DFT results

CuZn3Hg2Mg2S8 (Pm, No. 6), in the Mg2Hg2Zn3CdS8 lattice / PBEsol+DMFT / electronic heat capacity coefficient γ: 16.72 mJ/(mol K²)
mu-Co7Nb6 (R-3m, No. 166) / PBEsol+DMFT / electronic heat capacity coefficient γ: 67.67 mJ/(mol K²)
Cu2Co (P-3m1, No. 164), (0001)-plane biaxial strain: -3% / PBEsol+DMFT / electronic heat capacity coefficient γ: 20.475 mJ/(mol K²)
Al2CoCu2 (Fmmm) / PBEsol+DMFT / electronic heat capacity coefficient γ: 10.010 mJ/(mol K²)
G-phase Al12Mn / PBEsol+DMFT / electronic heat capacity coefficient γ: 7.58 mJ/(mol K²)
Ni2Fe3Mn2 (I4mm, No. 107) / PBEsol+DMFT / electronic heat capacity coefficient γ: 67.067 mJ/(mol K²)
ordered W0.5Mo0.5O2 (Cmmm, No. 65), -2.25% strain applied along the [001] axis / PBEsol+DMFT / electronic heat capacity coefficient γ: 2.178 mJ/(mol K²)
AlFe2Ti (P4/mmm, No. 123) / PBEsol+DMFT / electronic heat capacity coefficient γ: 18.540 mJ/(mol K²)
NbW5 (C2/m) / PBEsol+DMFT / electronic heat capacity coefficient γ: 5.970 mJ/(mol K²)
ordered W0.8Mo0.2 (P-1, No. 2) / PBEsol+DMFT / electronic heat capacity coefficient γ: 1.069 mJ/(mol K²)
(110)-oriented ZnCoHfSc surface (P4mm, No. 99), slab thickness = 9.0 Å / PBEsol+DMFT / electronic heat capacity coefficient γ: 10.652 mJ/(mol K²)
ordered Ti0.5Hf0.5Zn2 (F-43m, No. 216) / PBEsol+DMFT / electronic heat capacity coefficient γ: 17.448 mJ/(mol K²)
Co3CrV4 (P4/mmm, No. 123), (001)-plane biaxial strain: -1% / PBEsol+DMFT / electronic heat capacity coefficient γ: 67.760 mJ/(mol K²)
Zn2SbTi3O8 (R-3m, No. 166) / PBEsol+DMFT / electronic heat capacity coefficient γ: 22.53 mJ/(mol K²)
Ni6BSn2 (Fm-3m), (111) surface, 8.7 Å film / PBEsol+DMFT / electronic heat capacity coefficient γ: 16.650 mJ/(mol K²)
TiHf2Mg (P4/mmm, No. 123) / PBEsol+DMFT / electronic heat capacity coefficient γ: 11.652 mJ/(mol K²)
Cu4AgPt2Ru (R-3m, No. 166) / PBEsol+DMFT / electronic heat capacity coefficient γ: 30.184 mJ/(mol K²)
CrB-type vanadium monoboride (VB), (100)-plane biaxial strain: +2.4% / PBEsol+DMFT / electronic heat capacity coefficient γ: 1.838 mJ/(mol K²)
Ag7Co (I4/mmm, No. 139), in the CoPd7 lattice / PBEsol+DMFT / electronic heat capacity coefficient γ: 32.432 mJ/(mol K²)
CoFeV10 (I4/mmm, No. 139) / PBEsol+DMFT / electronic heat capacity coefficient γ: 41.04 mJ/(mol K²)
Mo2VTaS6Se2 (Pm, No. 6) / PBEsol+DMFT / electronic heat capacity coefficient γ: 24.56 mJ/(mol K²)
InRhIrTi (I-4m2, No. 119), (001)-plane biaxial strain: -1% / PBEsol+DMFT / electronic heat capacity coefficient γ: 3.132 mJ/(mol K²)
Ni2Mg3O6 (I4/mmm, No. 139) / PBEsol+DMFT / electronic heat capacity coefficient γ: 43.59 mJ/(mol K²)
V2S3 (divanadium trisulfide) (R-3c, No. 167), (10-11) surface, slab thickness = 9.3 Å / PBEsol+DMFT / electronic heat capacity coefficient γ: 23.680 mJ/(mol K²)